Calculated properties

With PBEsol+DMFT, we obtain for AlAgTi [P63/mmc] a γ of 10.863 mJ/(mol K²). Calculations on NbTa2ZrB4 [Pmm2] with PBEsol+DMFT yield a γ of 4.776 mJ/(mol K²). Calculations on Fe2AlSi [P4/mmm] with PBEsol+DMFT yield a γ of 12.236 mJ/(mol K²). With PBEsol+DMFT, we obtain for PtIrNb2Ca [Fmm2] a γ of 7.515 mJ/(mol K²).